r²SCAN+U+rVV10 predicts that KTlMn2Cl6 in C2/c, no. 15 has a volume of the conventional unit cell (Z = 4) of 1162 Å³.
DFT (PBE) predicts that SnP3 in R-3m, no. 166 has a volume of the conventional unit cell (hexagonal axes) of 519.2 Å³ and a number of atoms in the cell of 24.
MACE-MPA-0 (machine-learned potential) predicts that InAl3O6 in Pm, no. 6 has a volume of the conventional unit cell (10 atoms) of 111.6 Å³.
r2SCAN meta-GGA predicts that Zn4In2O7 in P6_3/mmc, no. 194 has a volume of the conventional unit cell (Z = 2) of 328.1 Å³ and a volume per atom of 12.62 Å³.
rev-vdW-DF2 predicts that LiZnN in P6_3mc, no. 186 has a volume of the conventional unit cell of 58.92 Å³ and a number of formula units Z of 2.
PET-OMat-S (machine-learned potential) predicts that Nb2ZrC in P63/mmc has a volume of the conventional unit cell of 132.5 Å³ and a number of atoms in the cell of 8.
r2SCAN meta-GGA predicts that In2CS in I-42d, no. 122 has a volume of the conventional unit cell of 331.8 Å³ and a number of atoms in the cell of 16.
r²SCAN+U predicts that Ga2CrO5 in Cc, no. 9 has a volume of the conventional unit cell of 937.0 Å³ and a number of formula units Z of 12.
r²SCAN+U predicts that MnB2O4 in C2, no. 5 has a volume of the conventional unit cell of 235.2 Å³, a number of formula units Z of 4 and a volume per atom of 8.400 Å³.
BLYP predicts that AlB2-type VB2 has a volume of the conventional unit cell of 24.30 Å³ and a number of formula units Z of 1.
DFT (PBEsol) predicts that GaIn2Sb3 in P3m1, no. 156 has a volume of the conventional unit cell of 195.8 Å³, a number of atoms in the cell of 6 and a volume per atom of 32.63 Å³.
r²SCAN+rVV10 predicts that AgBrF3 in P1 has a volume of the conventional unit cell of 175.9 Å³ and a number of formula units Z of 2.